Calculated properties

CsLi5Bi2 (space group P3m1) by r2SCAN => volume of the unit cell 231.1 Å³, number of formula units Z 1
Ga2AlAs3 (space group Imm2) by AM05 => volume of the unit cell 274.4 Å³, number of formula units Z 2
BeHgMg2Se4 (space group R3m) by MACE-MPA-0 (machine-learned potential) => volume of the unit cell (hexagonal axes) 610.6 Å³, number of formula units Z 3
AlCu$_{3}$ (space group Pmmm) by RPBE => volume of the unit cell 52.22 Å³, number of formula units Z 1
Lu$_{2}$GaBiO$_{6}$ (space group P$\bar{6}$m2) by MACE-MPA-0+D3(BJ) (machine-learned potential) => volume of the unit cell 138.7 Å³, number of atoms in the cell 10, volume per atom 13.87 Å³
caesium hexafluoroantimonate (space group R$\bar{3}$) by r²SCAN+rVV10 => volume of the unit cell (hexagonal axes) 410.9 Å³, number of atoms in the cell 24, volume per atom 17.12 Å³
Lu$_{5}$Cu$_{4}$Al (space group P4/mmm) by r²SCAN+SOC => volume of the unit cell 194.8 Å³, number of atoms in the cell 10
SrYAu$_{2}$Zn$_{2}$ (space group C2/m) by SG4 => volume of the unit cell (12 atoms) 267.2 Å³, volume per atom 22.26 Å³
ZnWN2 (space group P63/mmc) by PET-OMAD-S (machine-learned potential) => volume of the unit cell 78.36 Å³, number of atoms in the cell 8, volume per atom 9.795 Å³
Pd$_{3}$NiGe$_{8}$ (space group C2) by PET-OMat-S (machine-learned potential) => volume of the unit cell 415.2 Å³, number of atoms in the cell 24, volume per atom 17.30 Å³
NbBi (space group I4$_{1}$md) by PW91 => volume of the unit cell (8 atoms) 188.3 Å³, volume per atom 23.54 Å³
ZnMnF$_{5}$ (space group C2/c) by r²SCAN+U => volume of the unit cell 353.9 Å³, number of atoms in the cell 28